DFT results

ZnBeGe2N4 (I-4), interstitial H, in the growth that favours it most
functional: r2SCAN with HSE06 band edges
formation energy at the VBM for charge state +1: -0.43 eV
formation energy at the VBM for charge state -1: 5.88 eV

NaGaO2 (Pna21), Yb on Na's site, in the growth that favours it most
functional: r2SCAN with HSE06 band edges
remark: further charges may be stable
formation energy at the VBM for charge state +2: -5.33 eV
formation energy at the VBM for charge state +1: -2.84 eV

CsPbAsO4 (P21/m), O vacancy, site 2e at 0.91 0.25 0.69, in the growth that favours it most
functional: r2SCAN with HSE06 band edges
remark: further charges may be stable; From another starting structure this defect rearranged the whole cell, so a lower form exists, its energies are upper limits, and its levels may be wrong
formation energy at the VBM for charge state +1: -0.78 eV
formation energy at the VBM for charge state 0: 0.19 eV

Ba2SrTeO6 (R-3), O vacancy, at the defect's most favorable μ limit
functional: r2SCAN with HSE06 band edges
remark: further charges may be stable
formation energy at the VBM for charge state +2: -3.41 eV
formation energy at the VBM for charge state +1: -0.86 eV
formation energy at the VBM for charge state 0: 1.67 eV

Sr3ScP3 (P21/c), Mn on Sc's site, in the growth that favours it most
functional: r2SCAN+rVV10 with HSE06 band edges
remark: further charges may be stable
formation energy at the VBM for charge state -1: 1.67 eV

CsErZnSe3 (Cmcm), Mn on Zn's site, in the growth that favours it most
functional: r2SCAN+rVV10 with HSE06 band edges
formation energy at the VBM for charge state -1: 2.67 eV
formation energy at the VBM for charge state -2: 6.01 eV

Cd3SiO5 (P4/nmm), Al on Si's site, in the growth that favours it most
functional: r2SCAN with HSE06 band edges
remark: further charges may be stable
formation energy at the VBM for charge state -1: 2.64 eV

rock-salt CaO (Fm-3m), interstitial Ca, in the growth that favours it most
functional: r2SCAN with HSE06 band edges
remark: further charges may be stable
formation energy at the VBM for charge state +1: 4.05 eV
formation energy at the VBM for charge state 0: 9.32 eV

MgCd3S4 (P-43m), Mg vacancy, at the defect's most favorable μ limit
functional: r2SCAN+rVV10 with HSE06 band edges
remark: further charges may be stable
formation energy at the VBM for charge state +4: 0.87 eV
formation energy at the VBM for charge state +3: 0.96 eV
formation energy at the VBM for charge state +2: 0.99 eV
formation energy at the VBM for charge state 0: 2.72 eV
formation energy at the VBM for charge state -1: 3.52 eV
formation energy at the VBM for charge state -2: 5.01 eV

Cu2InBSe4 (I-4), N on Se's site, in the growth that favours it most
functional: r2SCAN with HSE06 band edges
formation energy at the VBM for charge state 0: 3.99 eV
formation energy at the VBM for charge state -1: 4.07 eV

SrLa2S2F4 (I4/mmm), La vacancy, at the defect's most favorable μ limit
functional: r2SCAN with HSE06 band edges
formation energy at the VBM for charge state -3: 6.60 eV

GaAlO3 (R32), F replacing O, defect on 9d at 0.32, 0, 0, under the growth conditions where it forms most easily
functional: r2SCAN with HSE06 band edges
remark: further charges may be stable
formation energy at the VBM for charge state +1: -2.96 eV
formation energy at the VBM for charge state -1: 9.00 eV

MgS (F-43m), interstitial Li, in the growth that favours it most
functional: r2SCAN with HSE06 band edges
formation energy at the VBM for charge state +1: -2.81 eV
formation energy at the VBM for charge state 0: 1.62 eV

AgNO3 (R3c), Ag vacancy, in equilibrium with the phases into which the crystal would decompose
functional: r2SCAN with HSE06 band edges
remark: further charges may be stable
formation energy at the VBM for charge state 0: 0.69 eV
formation energy at the VBM for charge state -1: 2.04 eV

BaGeF6 (R-3m), Y on Ba's site, in the growth that favours it most
functional: r2SCAN with HSE06 band edges
formation energy at the VBM for charge state +1: -3.47 eV
formation energy at the VBM for charge state -1: 8.55 eV

Al6Ge5 (R-3c), Al vacancy, at the defect's most favorable μ limit
functional: r2SCAN with HSE06 band edges
formation energy at the VBM for charge state 0: 1.66 eV
formation energy at the VBM for charge state -1: 1.66 eV
formation energy at the VBM for charge state -2: 2.08 eV

cubic InN, Zr replacing In, assuming phase equilibrium with the bulk decomposition products
functional: r2SCAN with HSE06 band edges
remark: further charges may be stable; Its formation energy is below zero at every Fermi level, so either the crystal takes up this defect in bulk, or a competing phase that would limit it isn't listed
formation energy at the VBM for charge state +1: -1.12 eV
formation energy at the VBM for charge state 0: -0.66 eV

scheelite-type ScVO4 (I41/a), Pr on Sc's site, in the growth that favours it most
functional: r2SCAN with HSE06 band edges
remark: further charges may be stable
formation energy at the VBM for charge state 0: 0.99 eV

SrTiN2 (P4/nmm), Li replacing Sr, at the defect's most favorable μ limit
functional: r2SCAN with HSE06 band edges
formation energy at the VBM for charge state 0: 2.85 eV
formation energy at the VBM for charge state -1: 2.87 eV

CdTe (P6422), interstitial H, in the growth that favours it most
functional: r2SCAN+rVV10 with HSE06 band edges
formation energy at the VBM for charge state +1: 0.99 eV
formation energy at the VBM for charge state 0: 1.90 eV
formation energy at the VBM for charge state -1: 2.99 eV

L-Mg2NF, S replacing N, at the defect's most favorable μ limit
functional: r2SCAN with HSE06 band edges
remark: further charges may be stable
formation energy at the VBM for charge state 0: 2.98 eV

AcScF6 (R-3), H interstitial defect, at the defect's most favorable μ limit
functional: r2SCAN with HSE06 band edges
formation energy at the VBM for charge state +1: -3.92 eV
formation energy at the VBM for charge state 0: 2.96 eV
formation energy at the VBM for charge state -1: 8.54 eV

La4Zr3O12 (P1), La vacancy, site 1a at 0.1 0.27 0.57, in the growth that favours it most
functional: r2SCAN with HSE06 band edges
remark: further charges may be stable
formation energy at the VBM for charge state -3: 9.00 eV

Mg5CdO6 (C2/m), interstitial Mg, in the growth that favours it most
functional: r2SCAN with HSE06 band edges
remark: further charges may be stable
formation energy at the VBM for charge state +2: 1.97 eV